## Si2Se [Cmcm], holes
HSE06 + spin-orbit coupling results
highest power factor over relaxation time (300 K): 4.6 ×10¹⁰ W/(m K² s)
highest power factor over relaxation time (600 K): 12 ×10¹⁰ W/(m K² s)
highest power factor over relaxation time (900 K): 20 ×10¹⁰ W/(m K² s)